Computed values

Calculations on Ca₂AuGa₃Al₄ in #115 with r²SCAN yield a bulk modulus of 70 GPa.
Calculations on Fm-3m NaBr(100) on P63/mmc WS2(0001) with r²SCAN+rVV10 yield a work of separation of 0.226 J m⁻², a shortest interatomic distance across the interface of 3.38 Å and a dipole-induced potential shift at the interface of 0.0685 eV.